DFT results

Formula; Symmetry; Case; Theory; Result
Zr3AlC; Pm-3m; on the lattice of Ti3AlC; HSEsol; density of states within about 0.2 eV of the Fermi level 0.237 states/eV per atom
WCrRh6; P-6m2, #187; -; r2SCAN; formation energy -0.21 eV per atom